Simulation summary

Within DFT (r2SCAN), mooihoekite (Cu9Fe9S16) is found to have a unit cell volume of 593.3 Å³, a number of formula units Z of 1 and a volume per atom of 17.45 Å³. BaMgF4 (space group Cmc21) was studied in AM05, where its unit cell volume (Z = 4) equals 355.4 Å³. Within DFT (r2SCAN), NaEu(CO3)2 (space group Pmc21, No. 26) is found to have a unit cell volume (20 atoms) of 227.4 Å³. Se5Te (space group C2, No. 5) was studied in PBE+D3(BJ), where its unit cell volume (Z = 2) equals 306.7 Å³ and its volume per atom equals 25.56 Å³. Ca2TiVO6 (space group P4/mmm, No. 123) was studied in SevenNet-l3i5 (machine-learned potential), where its unit cell volume equals 115.8 Å³ and its number of formula units Z equals 1. NaInSe2 (space group P-6m2, No. 187) was studied in DFT (r2SCAN), where its unit cell volume equals 103.3 Å³, its number of formula units Z equals 1 and its volume per atom equals 25.83 Å³. SrCu2GeSe4 (space group P3221, No. 154) was studied in DFT (PBEsol), where its unit cell volume equals 564.3 Å³ and its number of formula units Z equals 3. La2GeS (space group P4/mmm, No. 123) was studied in r²SCAN+rVV10, where its unit cell volume (Z = 1) equals 111.7 Å³. Within PET-MAD-S 1.6 (machine-learned potential), orthorhombic barium indate is found to have a unit cell volume (Z = 4) of 613.5 Å³. bismuth trifluoride (BiF3) (space group Cmcm, No. 63) was studied in r²SCAN+rVV10, where its unit cell volume equals 210.3 Å³ and its number of formula units Z equals 4. Within DFT (PBEsol), Sc4Nb4BiAs3 (space group Amm2, No. 38) is found to have a unit cell volume of 452.5 Å³, a number of formula units Z of 2 and a volume per atom of 18.85 Å³. Within DFT (PBEsol), Zr3Ti3Ir2 (space group R32, No. 155) is found to have a unit cell volume (hexagonal axes) of 412.8 Å³, a number of atoms in the cell of 24 and a volume per atom of 17.20 Å³. Within hybrid DFT (HSE06), Ga3Al2P3Sb2 (space group Imm2, No. 44) is found to have a unit cell volume of 470.6 Å³ and a number of atoms in the cell of 20. Hf2ZrTiN4 (space group Cmmm) was studied in DFT (PBE), where its unit cell volume equals 179.4 Å³ and its number of atoms in the cell equals 16. InAlPSb (space group Pmc21, No. 26) was studied in hybrid DFT (HSE06), where its unit cell volume equals 217.3 Å³ and its number of formula units Z equals 2. Within DFT (PBEsol), trirutile MgBi2O6 is found to have a unit cell volume (Z = 2) of 230.7 Å³ and a volume per atom of 12.82 Å³.